Computed values

Q: What does r2SCAN meta-GGA give for LaTi2Si2C (space group P4/mmm, no. 123)?
A: The minimum optical phonon frequency ω_min at the Γ point (imaginary modes negative) is 145.2 cm⁻¹, the direction-averaged CLTE at 300 K is 7.336 ppm/°C, the Grüneisen parameter at 300 K is 1.409, the heat capacity C_p at 300 K is 129.42 J/(mol K) and the entropy at 298.15 K is 136.32 J/(mol K).

Task: estimate the r2SCAN meta-GGA result for V6PdSi (space group Pm-3, no. 200).
Answer: minimum optical phonon frequency ω_min at the Γ point (imaginary modes negative) 97.54 cm⁻¹, direction-averaged CLTE at 300 K 7.621 ppm/°C, Grüneisen parameter at 300 K 1.620, heat capacity C_p at 300 K 191.68 J/(mol K) and entropy at 298.15 K 220.16 J/(mol K)

Q: What does r2SCAN meta-GGA give for ThCu2Ge2 (space group I4/mmm, no. 139)?
A: The energy above hull (E_hull) is 0.0 meV atom⁻¹, the atomization energy per atom is 4.81 eV atom⁻¹, the DOS at the Fermi level is 0.31 per eV per atom, the γ_bare is 3.65 mJ/(mol K²), the mass per unit volume is 9.55 g/cm3 and the formation energy with SOC is -0.514 eV atom⁻¹.

Q: What does r2SCAN meta-GGA give for La5Pt2O12 (space group C2/m, no. 12)?
A: The energy above hull (E_hull) is 0.0 meV atom⁻¹, the atomization energy per atom is 6.15 eV atom⁻¹, the DOS at the Fermi level is 0.30 per eV per atom, the γ_bare is 13.7 mJ/(mol K²), the mass per unit volume is 7.22 g/cm3 and the formation energy with SOC is -2.735 eV atom⁻¹.

Task: estimate the r2SCAN meta-GGA result for Ca3Pt2Ga9 (space group Immm, no. 71).
Answer: energy above hull (E_hull) 35 meV atom⁻¹, atomization energy per atom 3.72 eV atom⁻¹, DOS at the Fermi level 0.31 per eV per atom, γ_bare 10.4 mJ/(mol K²), mass per unit volume 7.20 g/cm3 and formation energy with SOC -0.632 eV atom⁻¹

Task: estimate the r2SCAN meta-GGA result for BaCaAuSi3 (space group Fmmm, no. 69).
Answer: energy above hull (E_hull) 47 meV atom⁻¹, atomization energy per atom 4.22 eV atom⁻¹, DOS at the Fermi level 0.18 per eV per atom, γ_bare 2.58 mJ/(mol K²), mass per unit volume 5.30 g/cm3 and formation energy with SOC -0.638 eV atom⁻¹

Q: What does r2SCAN meta-GGA give for Mg7Mn (space group P-6m2, no. 187)?
A: The energy above hull (E_hull) is 44 meV atom⁻¹, the atomization energy per atom is 1.86 eV atom⁻¹, the DOS at the Fermi level is 0.39 per eV per atom, the γ_bare is 7.44 mJ/(mol K²) and the mass per unit volume is 2.18 g/cm3.

Task: estimate the r2SCAN meta-GGA result for thallium indium disulfide-III (TlInS2).
Answer: constant-volume heat capacity at 50 K 42.0 J/(mol K), constant-volume heat capacity at 100 K 69.2 J/(mol K), constant-volume heat capacity at 200 K 89.6 J/(mol K), constant-volume heat capacity at 298 K 94.8 J/(mol K), constant-volume heat capacity at 600 K 98.4 J/(mol K) and constant-volume heat capacity at 1000 K 99.2 J/(mol K)